Simulation summary

At the r2SCAN+rVV10 level, C14H14O7Zn (P21) shows a B/G ratio of 2.36, a longitudinal wave velocity of 4.21 km s⁻¹, a sound velocity vT (shear mode) of 2.19 km s⁻¹, a mean sound velocity vm of 2.45 km s⁻¹, a Debye temperature (ΘD) of 349 K and a glass limit of κ_lat of 1.1 W/(m K).
According to r2SCAN, Au5 Ba1 Y4 (P4/mmm) (remark: metallic, and in good metals electrons carry most of the heat) has a B/G ratio of 2.81, a longitudinal wave velocity of 3.40 km s⁻¹, a sound velocity vT (shear mode) of 1.67 km s⁻¹, a mean sound velocity vm of 1.87 km s⁻¹, a Debye temperature (ΘD) of 192 K and a glass limit of κ_lat of 0.44 W/(m K).
At the r2SCAN level, Cr1 S4 Ti1 V1 (Cm) shows a B/G ratio of 1.37, a longitudinal wave velocity of 6.26 km s⁻¹, a sound velocity vT (shear mode) of 3.81 km s⁻¹, a mean sound velocity vm of 4.21 km s⁻¹, a Debye temperature (ΘD) of 486 K and a glass limit of κ_lat of 1.2 W/(m K).
According to r2SCAN+rVV10, C16H16 (P-4n2) has a B/G ratio of 3.51, a longitudinal wave velocity of 3.81 km s⁻¹, a sound velocity vT (shear mode) of 1.73 km s⁻¹, a mean sound velocity vm of 1.95 km s⁻¹, a Debye temperature (ΘD) of 288 K and a glass limit of κ_lat of 1.0 W/(m K).
According to r2SCAN, As3 La10 Sn3 (P-62m) (remark: metallic, and in good metals electrons carry most of the heat) has a B/G ratio of 1.97, a longitudinal wave velocity of 3.78 km s⁻¹, a sound velocity vT (shear mode) of 2.08 km s⁻¹, a mean sound velocity vm of 2.32 km s⁻¹, a Debye temperature (ΘD) of 218 K and a glass limit of κ_lat of 0.44 W/(m K).
At the r2SCAN level, Ca2 Ge2 Pt1 (C2/m) (remark: metallic, and in good metals electrons carry most of the heat) shows a B/G ratio of 1.73, a longitudinal wave velocity of 4.46 km s⁻¹, a sound velocity vT (shear mode) of 2.55 km s⁻¹, a mean sound velocity vm of 2.83 km s⁻¹, a Debye temperature (ΘD) of 302 K and a glass limit of κ_lat of 0.68 W/(m K).
At the r2SCAN+rVV10 level, Tl5Te2Cl (I4/mcm) shows a B/G ratio of 2.22, a longitudinal wave velocity of 2.23 km s⁻¹, a sound velocity vT (shear mode) of 1.18 km s⁻¹, a mean sound velocity vm of 1.32 km s⁻¹, a Debye temperature (ΘD) of 124 K and a glass limit of κ_lat of 0.25 W/(m K).
According to r2SCAN+rVV10, Ba2 F2 Te1 (I4/mmm) has a B/G ratio of 1.99, a longitudinal wave velocity of 3.67 km s⁻¹, a sound velocity vT (shear mode) of 2.01 km s⁻¹, a mean sound velocity vm of 2.25 km s⁻¹, a Debye temperature (ΘD) of 225 K and a glass limit of κ_lat of 0.48 W/(m K).
According to r2SCAN, Al1 Au1 Cu1 Hf1 (F-43m) (remark: metallic, and in good metals electrons carry most of the heat) has a B/G ratio of 4.69, a longitudinal wave velocity of 4.08 km s⁻¹, a sound velocity vT (shear mode) of 1.66 km s⁻¹, a mean sound velocity vm of 1.88 km s⁻¹, a Debye temperature (ΘD) of 221 K and a glass limit of κ_lat of 0.64 W/(m K).
According to r2SCAN, YSc2Cu4Si4 (Immm) (remark: metallic, and in good metals electrons carry most of the heat) has a B/G ratio of 1.40, a longitudinal wave velocity of 6.73 km s⁻¹, a sound velocity vT (shear mode) of 4.07 km s⁻¹, a mean sound velocity vm of 4.50 km s⁻¹, a Debye temperature (ΘD) of 538 K and a glass limit of κ_lat of 1.3 W/(m K).
At the r2SCAN level, C1 Sb1 Sn1 Y4 (Cmcm) (remark: metallic, and in good metals electrons carry most of the heat) shows a B/G ratio of 1.71, a longitudinal wave velocity of 4.81 km s⁻¹, a sound velocity vT (shear mode) of 2.76 km s⁻¹, a mean sound velocity vm of 3.06 km s⁻¹, a Debye temperature (ΘD) of 308 K and a glass limit of κ_lat of 0.66 W/(m K).
According to r2SCAN, Au1 Ga1 Ti6 (Pm-3) (remark: metallic, and in good metals electrons carry most of the heat) has a B/G ratio of 1.76, a longitudinal wave velocity of 5.72 km s⁻¹, a sound velocity vT (shear mode) of 3.25 km s⁻¹, a mean sound velocity vm of 3.61 km s⁻¹, a Debye temperature (ΘD) of 424 K and a glass limit of κ_lat of 1.1 W/(m K).
At the r2SCAN level, Au3 Cr1 (Pm-3m) (remark: metallic, and in good metals electrons carry most of the heat) shows a B/G ratio of 5.17, a longitudinal wave velocity of 3.34 km s⁻¹, a sound velocity vT (shear mode) of 1.31 km s⁻¹, a mean sound velocity vm of 1.48 km s⁻¹, a Debye temperature (ΘD) of 171 K and a glass limit of κ_lat of 0.50 W/(m K).
At the r2SCAN+U+rVV10 level, C10H20MnO12 (P-1) shows a B/G ratio of 2.44, a longitudinal wave velocity of 4.67 km s⁻¹, a sound velocity vT (shear mode) of 2.41 km s⁻¹, a mean sound velocity vm of 2.69 km s⁻¹, a Debye temperature (ΘD) of 394 K and a glass limit of κ_lat of 1.3 W/(m K).
According to r2SCAN, Ti2Ni2InBi (I-42d) has a B/G ratio of 1.95, a longitudinal wave velocity of 5.01 km s⁻¹, a sound velocity vT (shear mode) of 2.77 km s⁻¹, a mean sound velocity vm of 3.08 km s⁻¹, a Debye temperature (ΘD) of 351 K and a glass limit of κ_lat of 0.86 W/(m K).
According to r2SCAN, La1 Pd1 Rh1 Si2 (I-4m2) (remark: metallic, and in good metals electrons carry most of the heat) has a B/G ratio of 2.91, a longitudinal wave velocity of 4.96 km s⁻¹, a sound velocity vT (shear mode) of 2.41 km s⁻¹, a mean sound velocity vm of 2.71 km s⁻¹, a Debye temperature (ΘD) of 309 K and a glass limit of κ_lat of 0.80 W/(m K).
At the r2SCAN level, Co1 Pt3 Sc4 (I4/mmm) (remark: metallic, and in good metals electrons carry most of the heat) shows a B/G ratio of 2.98, a longitudinal wave velocity of 4.42 km s⁻¹, a sound velocity vT (shear mode) of 2.13 km s⁻¹, a mean sound velocity vm of 2.39 km s⁻¹, a Debye temperature (ΘD) of 275 K and a glass limit of κ_lat of 0.72 W/(m K).
At the r2SCAN+rVV10 level, ytterbium(II) iodide (P-3m1) shows a B/G ratio of 1.65, a longitudinal wave velocity of 2.12 km s⁻¹, a sound velocity vT (shear mode) of 1.23 km s⁻¹, a mean sound velocity vm of 1.36 km s⁻¹, a Debye temperature (ΘD) of 120 K and a glass limit of κ_lat of 0.22 W/(m K).
At the r2SCAN level, Mg3 Sc1 Zn8 (P3m1) (remark: metallic, and in good metals electrons carry most of the heat) shows a B/G ratio of 1.67, a longitudinal wave velocity of 5.11 km s⁻¹, a sound velocity vT (shear mode) of 2.95 km s⁻¹, a mean sound velocity vm of 3.27 km s⁻¹, a Debye temperature (ΘD) of 386 K and a glass limit of κ_lat of 0.96 W/(m K).
According to r2SCAN, ordered In0.5Ga0.5O (R-3m) (remark: metallic, and in good metals electrons carry most of the heat) has a B/G ratio of 1.88, a longitudinal wave velocity of 6.12 km s⁻¹, a sound velocity vT (shear mode) of 3.41 km s⁻¹, a mean sound velocity vm of 3.80 km s⁻¹, a Debye temperature (ΘD) of 486 K and a glass limit of κ_lat of 1.3 W/(m K).
At the r2SCAN level, Al1 Au1 La1 (Pnma) (remark: metallic, and in good metals electrons carry most of the heat) shows a B/G ratio of 2.94, a longitudinal wave velocity of 3.37 km s⁻¹, a sound velocity vT (shear mode) of 1.63 km s⁻¹, a mean sound velocity vm of 1.83 km s⁻¹, a Debye temperature (ΘD) of 192 K and a glass limit of κ_lat of 0.45 W/(m K).
According to r2SCAN, La2Pt3AuGe4 (P-4m2) (remark: metallic, and in good metals electrons carry most of the heat) has a B/G ratio of 2.90, a longitudinal wave velocity of 4.08 km s⁻¹, a sound velocity vT (shear mode) of 1.98 km s⁻¹, a mean sound velocity vm of 2.23 km s⁻¹, a Debye temperature (ΘD) of 245 K and a glass limit of κ_lat of 0.61 W/(m K).
At the r2SCAN level, Ga5 Ru6 Zr1 (Cmmm) (remark: metallic, and in good metals electrons carry most of the heat) shows a B/G ratio of 2.20, a longitudinal wave velocity of 5.82 km s⁻¹, a sound velocity vT (shear mode) of 3.10 km s⁻¹, a mean sound velocity vm of 3.46 km s⁻¹, a Debye temperature (ΘD) of 426 K and a glass limit of κ_lat of 1.1 W/(m K).
At the r2SCAN level, Li4P4O8N4H4·4H2O (P-1) shows a B/G ratio of 1.69, a longitudinal wave velocity of 5.68 km s⁻¹, a sound velocity vT (shear mode) of 3.26 km s⁻¹, a mean sound velocity vm of 3.63 km s⁻¹, a Debye temperature (ΘD) of 509 K and a glass limit of κ_lat of 1.5 W/(m K).